Simulation summary

Crystal	Symmetry	System	Functional	Mean isomer shift against Ru metal [mm/s]
InRu5Zr2B2	P4/mbm, tetragonal	99Ru Mössbauer spectrum	r2SCAN	-0.28
PtRhRu4	C2/m, monoclinic	99Ru Mössbauer spectrum	r2SCAN	-0.07
YRu6As4	P-6m2	99Ru Mössbauer spectrum	r2SCAN	-0.57
Al2Ru3Ce5	R3, rhombohedral	99Ru Mössbauer spectrum	r2SCAN	0.08